DFT results

With r2SCAN+U, we obtain for tetragonal Rb₂CuCl₄·2H₂O [P4₂/mnm] a field gradient Vzz (Rb) of 0.70 ×10²¹ V/m², a field gradient's asymmetry (Rb) of 0.00, a quadrupole coupling size (Rb) of 2.26 MHz, a highest NQR line (Rb) of 1.13 MHz, a field gradient Vzz (Cu) of -15.6 ×10²¹ V/m² and a field gradient's asymmetry (Cu) of 0.23.

Calculations on hexagonal BaIn₉Pd₂ [P6/mmm] with DFT-r2SCAN yield a field gradient Vzz (Ba) of 0.67 ×10²¹ V/m², a field gradient's asymmetry (Ba) of 0.00, a quadrupole coupling size (Ba) of 3.79 MHz, a highest NQR line (Ba) of 1.90 MHz, a field gradient Vzz (Pd) of -0.48 ×10²¹ V/m² and a field gradient's asymmetry (Pd) of 0.00.

Calculations on Y2Ni2Ge3 [Cmcm] with DFT-r2SCAN yield a field gradient Vzz (Ni) of -1.92 ×10²¹ V/m², a field gradient's asymmetry (Ni) of 0.69, a quadrupole coupling size (Ni) of 7.53 MHz and a highest NQR line (Ni) of 4.05 MHz.

With DFT-r2SCAN, we obtain for hexagonal In₃Pd₃Sr [P6₃/m] a field gradient Vzz (Sr) of 2.78 ×10²¹ V/m², a field gradient's asymmetry (Sr) of 0.00, a quadrupole coupling size (Sr) of 20.5 MHz, a highest NQR line (Sr) of 3.42 MHz, a field gradient Vzz (Pd) of 9.91 ×10²¹ V/m² and a field gradient's asymmetry (Pd) of 0.11.

With DFT-r2SCAN, we obtain for rhombohedral AgFO₂Sr₂ [R3̄m] a field gradient Vzz (Ag) of -22.8 ×10²¹ V/m², a field gradient's asymmetry (Ag) of 0.00, a field gradient Vzz (Sr) of 13.7 ×10²¹ V/m², a field gradient's asymmetry (Sr) of 0.00, a quadrupole coupling size (Sr) of 101 MHz and a highest NQR line (Sr) of 16.8 MHz.

Calculations on Zr4ZnAs [P4/mcc] with DFT-r2SCAN yield a field gradient Vzz (Zr) of 5.30 ×10²¹ V/m², a field gradient's asymmetry (Zr) of 0.27, a quadrupole coupling size (Zr) of 22.5 MHz, a highest NQR line (Zr) of 6.67 MHz, a field gradient Vzz (Zn) of 2.43 ×10²¹ V/m² and a field gradient's asymmetry (Zn) of 0.00.

With DFT-r2SCAN, we obtain for TiTaAu [P4/nmm] a field gradient Vzz (Ti) of 0.03 ×10²¹ V/m², a field gradient Vzz (Ta) of 15.2 ×10²¹ V/m², a field gradient's asymmetry (Ta) of 0.00, a quadrupole coupling size (Ta) of 1169 MHz and a highest NQR line (Ta) of 250 MHz.

Calculations on Pb2MgNpO8 [Cmmm] with DFT-r2SCAN yield a field gradient Vzz (Pb) of 21.5 ×10²¹ V/m², a field gradient's asymmetry (Pb) of 0.75, a field gradient Vzz (Mg) of 0.79 ×10²¹ V/m², a field gradient's asymmetry (Mg) of 0.46, a quadrupole coupling size (Mg) of 3.79 MHz and a highest NQR line (Mg) of 1.10 MHz.

With DFT-r2SCAN, we obtain for RhCuSi [P4/nmm] a field gradient Vzz (Rh) of 1.27 ×10²¹ V/m², a field gradient's asymmetry (Rh) of 0.00, a field gradient Vzz (Cu) of 0.65 ×10²¹ V/m², a field gradient's asymmetry (Cu) of 0.00, a quadrupole coupling size (Cu) of 3.43 MHz and a highest NQR line (Cu) of 1.72 MHz.

With DFT-r2SCAN, we obtain for tetragonal AgCo₂Sc₃ [P4/mmm] a field gradient Vzz (Co) of 0.63 ×10²¹ V/m², a field gradient's asymmetry (Co) of 0.00, a quadrupole coupling size (Co) of 6.43 MHz, a highest NQR line (Co) of 1.38 MHz, a field gradient Vzz (Ag) of -6.80 ×10²¹ V/m² and a field gradient's asymmetry (Ag) of 0.00.

With DFT-r2SCAN, we obtain for tetragonal Ti₇Zn [I4/mmm] a field gradient Vzz (Zn) of 1.93 ×10²¹ V/m², a field gradient's asymmetry (Zn) of 0.16, a quadrupole coupling size (Zn) of 5.70 MHz and a highest NQR line (Zn) of 1.70 MHz.

With DFT-r2SCAN, we obtain for SrPdZn2Ge [Imm2] a field gradient Vzz (Sr) of 1.51 ×10²¹ V/m², a field gradient's asymmetry (Sr) of 0.15, a quadrupole coupling size (Sr) of 11.1 MHz, a highest NQR line (Sr) of 1.85 MHz, a field gradient Vzz (Pd) of 7.50 ×10²¹ V/m² and a field gradient's asymmetry (Pd) of 0.83.

Calculations on orthorhombic Au₄CdK₂S₄ [Ibam] with DFT-r2SCAN yield a field gradient Vzz (S) of 6.71 ×10²¹ V/m², a field gradient's asymmetry (S) of 0.69, a quadrupole coupling size (S) of 11.3 MHz and a highest NQR line (S) of 6.07 MHz.

Calculations on trigonal CHf₃P₂ [P3̄m1] with DFT-r2SCAN yield a field gradient Vzz (C) of -0.07 ×10²¹ V/m², a field gradient's asymmetry (C) of 0.00, a field gradient Vzz (P) of 0.15 ×10²¹ V/m² and a field gradient's asymmetry (P) of 0.00.

Calculations on orthorhombic GeY₂ [Cmcm] with DFT-r2SCAN yield a field gradient Vzz (Ge) of -8.44 ×10²¹ V/m², a field gradient's asymmetry (Ge) of 0.35, a quadrupole coupling size (Ge) of 40.0 MHz and a highest NQR line (Ge) of 6.60 MHz.

With DFT-r2SCAN, we obtain for tetragonal LaMoN₃ [P4mm] a field gradient Vzz (La) of 7.43 ×10²¹ V/m², a field gradient's asymmetry (La) of 0.00, a quadrupole coupling size (La) of 37.0 MHz, a highest NQR line (La) of 7.93 MHz, a field gradient Vzz (Mo) of 12.7 ×10²¹ V/m² and a field gradient's asymmetry (Mo) of 0.00.

Calculations on hexagonal Hf₅Zr [P6̄2m] with DFT-r2SCAN yield a field gradient Vzz (Zr) of 5.02 ×10²¹ V/m², a field gradient's asymmetry (Zr) of 0.00, a quadrupole coupling size (Zr) of 21.4 MHz and a highest NQR line (Zr) of 6.41 MHz.

Calculations on LiAc2PtO6 [P21/c] with DFT-r2SCAN yield a field gradient Vzz (Li) of 0.05 ×10²¹ V/m², a field gradient's asymmetry (Li) of 0.72, a quadrupole coupling size (Li) of 0.049 MHz, a highest NQR line (Li) of 0.027 MHz, a field gradient Vzz (Ac) of -11.9 ×10²¹ V/m² and a field gradient's asymmetry (Ac) of 0.47.

With DFT-r2SCAN, we obtain for hexagonal CoGa₃Si₂Y₃ [P6̄2m] a field gradient Vzz (Y) of -2.55 ×10²¹ V/m², a field gradient's asymmetry (Y) of 0.26, a field gradient Vzz (Co) of 6.34 ×10²¹ V/m², a field gradient's asymmetry (Co) of 0.00, a quadrupole coupling size (Co) of 64.4 MHz and a highest NQR line (Co) of 13.8 MHz.

Calculations on tetragonal CuGe₂Ti [P4/nmm] with DFT-r2SCAN yield a field gradient Vzz (Ti) of -0.53 ×10²¹ V/m², a field gradient's asymmetry (Ti) of 0.00, a quadrupole coupling size (Ti) of 3.18 MHz, a highest NQR line (Ti) of 0.682 MHz, a field gradient Vzz (Cu) of 1.09 ×10²¹ V/m² and a field gradient's asymmetry (Cu) of 0.00.

With DFT-r2SCAN, we obtain for tetragonal MgNiPt₂Ti₂Zn₂ [P4̄m2] a field gradient Vzz (Zn) of -1.08 ×10²¹ V/m², a field gradient's asymmetry (Zn) of 0.48, a quadrupole coupling size (Zn) of 3.19 MHz and a highest NQR line (Zn) of 0.919 MHz.

With DFT-r2SCAN, we obtain for Y2Co3Ge4 [Cmce] a field gradient Vzz (Y) of -3.90 ×10²¹ V/m² and a field gradient's asymmetry (Y) of 0.59.

Calculations on monoclinic Ca₃PdSi₃ [C2/m] with DFT-r2SCAN yield a field gradient Vzz (Pd) of 6.74 ×10²¹ V/m², a field gradient's asymmetry (Pd) of 0.37, a quadrupole coupling size (Pd) of 108 MHz and a highest NQR line (Pd) of 31.5 MHz.

With r2SCAN+rVV10, we obtain for orthorhombic InS₄SiTl [Pnma] a field gradient Vzz (In) of 6.74 ×10²¹ V/m², a field gradient's asymmetry (In) of 0.32, a quadrupole coupling size (In) of 126 MHz and a highest NQR line (In) of 20.8 MHz.